Computed values

Mg₅Rh (space group C2/m, #12) was studied in DFT-r2SCAN, where its states at the Fermi level equals 0.32 per eV per atom. Within DFT-r2SCAN, La₄Ag₂ZnAl (space group R3̄m, #166) is found to have a states at the Fermi level of 0.93 per eV per atom. Within DFT-r2SCAN, Zr₂FeGe (space group P2₁/m, #11) is found to have a states at the Fermi level of 0.53 per eV per atom. Within DFT-r2SCAN, Y₃IrAl₃SnGe (space group P6̄, #174) is found to have a states at the Fermi level of 0.24 per eV per atom. Within DFT-r2SCAN, CaPd₃ (space group R3̄m, #166) is found to have a states at the Fermi level of 0.74 per eV per atom. TiNbSnC (space group P3̄m1, #164) was studied in DFT-r2SCAN, where its states at the Fermi level equals 0.45 per eV per atom. CrPN₃ (space group Amm2, #38) was studied in DFT-r2SCAN, where its states at the Fermi level equals 0.22 per eV per atom. Within r2SCAN+rVV10, La3IrSb (space group Pnma) is found to have a states at the Fermi level of 0.54 per eV per atom. Within DFT-r2SCAN, UPdSb2 (space group P4/nmm) is found to have a states at the Fermi level of 0.57 per eV per atom. Within DFT-r2SCAN, La₃Al₅ (space group Cmcm, #63) is found to have a states at the Fermi level of 0.64 per eV per atom. Cu2MnS3 (space group Fdd2) was studied in DFT-r2SCAN, where its states at the Fermi level equals 0.46 per eV per atom. Within r2SCAN+rVV10, Cu2HgSnTe2Se2 (space group C2) is found to have a states at the Fermi level of 0.011 per eV per atom. Rh₂PtB₂ (space group Cc, #9) was studied in DFT-r2SCAN, where its states at the Fermi level equals 0.30 per eV per atom.